Q: What does DFT-PBEsol give for VRuAs in P-62m?
A: The largest atom-resolved magnetic moment is 1.28 μB, the magnetisation μ_0M is 0.00 T, the unsigned degree of spin polarisation at E_F is 0.00 % and the energy gain of the FM state over the most stable alternative spin configuration is -15 meV per magnetic atom.

Q: What does DFT-r2SCAN give for MnFeZn6 in P4/mmm?
A: The color coordinate L* is 76, the CIE 1976 a* coordinate is 1, the CIELAB yellow-blue coordinate b* is 1 and the chroma (C*_ab) is 2.

Q: What does r2SCAN+U+rVV10 give for KPbTiCl₆ in Cc, monoclinic?
A: The normalized first moment of the occupied Ti 3d projected density of states about the VBM is -2.53 eV, the Cl 3p PDOS per atom integrated over occupied states is 5.5 and the normalized first moment of the occupied Cl 3p projected density of states about the VBM is -3.06 eV.

Q: What does DFT-r2SCAN give for CsPt(PO₄)₂ in R3̄, rhombohedral?
A: The Cs 5p PDOS per atom integrated over occupied states is 6.0, the occupied Cs 5p band center relative to the Fermi level is -5.58 eV, the Pt 5d PDOS per atom integrated over occupied states is 7.4, the occupied Pt 5d band center relative to the Fermi level is -4.23 eV, the P 3p PDOS per atom integrated over occupied states is 1.1 and the occupied P 3p band center relative to the Fermi level is -5.22 eV.

Task: estimate the r2SCAN+SOC result for Ca₄YO(BO₃)₃ in Cm, monoclinic.
Answer: electronic band gap at the r2SCAN+SOC level 5.14 eV

Q: What does r2SCAN+rVV10 give for C8H20Br2CoO6 in P-1?
A: The O 2p PDOS per atom integrated over occupied states is 4.5, the normalized first moment of the occupied O 2p projected density of states about the VBM is -5.23 eV, the Br 4p PDOS per atom integrated over occupied states is 5.6 and the normalized first moment of the occupied Br 4p projected density of states about the VBM is -1.74 eV.

Task: estimate the DFT-r2SCAN result for Ti₁₂CoIn₃ in P4/mmm, tetragonal.
Answer: average atomic basin volume of titanium from Bader analysis 15.0 Å^3, average atomic basin volume of cobalt from Bader analysis 21.5 Å^3 and average atomic basin volume of indium from Bader analysis 28.4 Å^3

Q: What does r2SCAN shifted to the HSE06 gap give for ordered K₀.₅Na₁.₅NpS₃ in C2/m, monoclinic?
A: The calculated absorption edge offset above E_g is 0.11 eV, the threshold energy for direct absorption of 10 per micrometer is 3.42 eV, the direct optical absorption coefficient α at λ = 589 nm is 0.00 per μm and the ideal solar cell efficiency η (thickness L = 0.5 μm, direct absorption) is 15.3 %.

Q: What does r2SCAN+rVV10 give for YbAgBi in P6₃mc, hexagonal?
A: The unscreened free-electron (Drude) plasma energy is 1.64 eV, the smallest principal Drude plasma energy ħω_p is 1.20 eV, the lowest plasmon energy is 12.02 eV, the solar absorptance of an opaque sample is 55 %, the light transmittance τ_v of a 10 nm layer is 28 % and the spectral width of the hyperbolic regime is 0.00 eV.

Task: estimate the r2SCAN+U result for MgZn₂V₃O₈ in C2/m, monoclinic.
Answer: elastic constant C11 275 GPa, elastic constant C12 131 GPa, elastic constant C13 112 GPa, elastic constant C22 277 GPa, elastic constant C23 129 GPa and elastic constant C33 313 GPa

Task: estimate the DFT-r2SCAN result for Sc₂TiO₅ in Pnma, orthorhombic.
Answer: average atomic basin volume of scandium from Bader analysis 8.7 Å^3, average atomic basin volume of titanium from Bader analysis 6.9 Å^3 and average atomic basin volume of oxygen from Bader analysis 13.0 Å^3

Q: What does DFT-r2SCAN give for NiCu₅Al₂ in Pbam, orthorhombic?
A: The resistivity–mean free path product along the worst axis is 9.06 ×10⁻¹⁶ Ω m².

Task: estimate the DFT-r2SCAN result for HfFeAl₂ in Pnma, orthorhombic.
Answer: hafnium 5d density of states at the Fermi energy per eV per hafnium atom 0.52, iron 3d density of states at the Fermi energy per eV per iron atom 0.71 and aluminum 3p density of states at the Fermi energy per eV per aluminum atom 0.15

Q: What does DFT-r2SCAN give for MnAg₂ in P4/nmm, tetragonal (remark: not the ground state)?
A: The elastic tensor component C33 is 77.42 GPa, the elastic tensor component C44 is 51.16 GPa, the largest single-site spin moment (m_max) is 3.785 μB, the ν (Hill average) is 0.289, the longitudinal wave speed c_L in a polycrystal is 3.562 km/s and the aggregate shear-wave velocity V_S is 1.941 km/s.

Q: What does DFT-r2SCAN give for Co3Zn2 in R-3m?
A: The calculated bandgap energy is 0.00 eV.

Task: estimate the DFT-r2SCAN result for Pd4Pt5Ge4 in I4/m.
Answer: mean net atomic charge of Pd from Bader analysis -0.16 e, mean net atomic charge of Pt from Bader analysis -0.43 e and mean net atomic charge of Ge from Bader analysis 0.69 e

Q: What does DFT-r2SCAN give for La₄IrIn₃ in P4/mmm, tetragonal?
A: The elastic constant C11 is 72.5 GPa, the elastic constant C12 is 35.6 GPa, the elastic constant C13 is 50.8 GPa, the elastic constant C33 is 80.8 GPa, the elastic constant C44 is 23.5 GPa and the elastic constant C66 is 27.7 GPa.

Task: estimate the DFT-r2SCAN result for Eu2ZnP2 in Cmc21.
Answer: elastic constant C44 25.0 GPa, elastic constant C55 45.7 GPa and elastic constant C66 46.9 GPa

Q: What does DFT-r2SCAN give for TiNi₄Zn₃ in Pmma, orthorhombic?
A: The optical reflectivity R at 450 nm is 55 %, the optical reflectivity R at 550 nm is 57 %, the optical reflectivity R at 633 nm is 55 % and the optical reflectivity R at 650 nm is 55 %.

Q: What does r2SCAN+rVV10 give for non-crystalline Ge₁₃Se₅₆S₃₁ (remark: a learned potential made the glass; this method failed its lab check; its conductivities tend to be low)?
A: The Allen-Feldman thermal conductivity at 100 K is 0.115 W/(m·K), the Allen-Feldman thermal conductivity at 150 K is 0.121 W/(m·K), the Allen-Feldman thermal conductivity at 200 K is 0.123 W/(m·K), the Allen-Feldman thermal conductivity at 250 K is 0.124 W/(m·K), the Allen-Feldman thermal conductivity at 400 K is 0.126 W/(m·K) and the Allen-Feldman thermal conductivity at 500 K is 0.126 W/(m·K).

Task: estimate the revTPSS result for Sr₂CuAg₃Te₄ in C222, orthorhombic (remark: doubtful: it includes the strain energy of another functional's geometry).
Answer: E_form -0.65 eV atom⁻¹

Task: estimate the r2SCAN+U result for LiU₃O₈ in Amm2, orthorhombic.
Answer: square root of the per-axis mean-square displacement (MSD) of Li at 0 K 0.083 Å, square root of the per-axis mean-square displacement (MSD) of U at 0 K 0.025 Å and square root of the per-axis mean-square displacement (MSD) of O at 0 K 0.063 Å

Q: What does r2SCAN+U give for CoCrO₄ in Cmcm, orthorhombic (at 600 K)?
A: The lattice contribution to the thermal conductivity is 4.1 W/(m·K), the isotopically pure lattice thermal conductivity is 4.1 W/(m·K), the lattice thermal conductivity of a polycrystal with 100 nm grains is 3.3 W/(m·K), the lattice heat diffusivity is 1.3 mm²/s, the C_V/V is 3.14 MJ/(m³ K) and the heat-capacity-weighted anharmonic linewidth (% of frequency) is 3.9.

Q: What does DFT-HSE06 give for WMoRuCo₅ in C2, monoclinic (-2.4% uniaxial strain along [010])?
A: The N(E) within ~0.4 eV of E_F is 0.474 states/eV per atom, the strain energy is 9.635 meV/atom and the applied uniaxial stress (σ > 0 for tension) is -11.24 GPa.